1. Fe4Pd (space group R-3m, rhombohedral): MACE-MPA-0 (machine-learned potential) unit-cell volume (hexagonal axes) 191.2 Å³, number of atoms in the cell 15
2. C8H18N2Se4 (space group C2/m, monoclinic): rVV10 unit-cell volume 750.7 Å³, number of formula units Z 2
3. ZrSiTe (space group P4/nmm): PBE+D3(BJ) unit-cell volume 123.3 Å³, number of formula units Z 2, volume per atom 20.55 Å³
4. BaPtCd3 (space group I4mm, tetragonal): SevenNet-l3i5 (machine-learned potential) unit-cell volume 267.9 Å³, number of formula units Z 2
5. AgCu4S4 (space group P-3m1, trigonal): AM05 unit-cell volume 148.0 Å³, number of atoms in the cell 9, volume per atom 16.45 Å³
6. HfTaN2 (space group P-6m2): rSCAN unit-cell volume (Z = 1) 43.96 Å³
7. Y2Ru3Si3 (space group Pmmn, orthorhombic): DFT (r2SCAN) unit-cell volume (Z = 2) 284.0 Å³
8. KSnAs (space group P63mc, hexagonal): HSEsol unit-cell volume (Z = 2) 184.0 Å³